Calculated properties

YLu3Zn2In2 (P-4m2) by r²SCAN => electronic density of states near the Fermi level (within about 0.4 eV) 0.574 states/eV per atom, arithmetic mean of the Voigt and Reuss shear moduli 35.76 GPa, polycrystalline Young's modulus (Hill) 91.57 GPa, highest zone-center phonon frequency of the computed cell 179.2 cm^-1, formation energy referenced to the Fm-3m phases of Y<sub>2</sub>ZnIn and Lu<sub>2</sub>ZnIn 2.245 meV per atom, ν<sub>VRH</sub> 0.280
IrNiCu5 (Cm) by r²SCAN => electronic density of states near the Fermi level (within about 0.4 eV) 0.656 states/eV per atom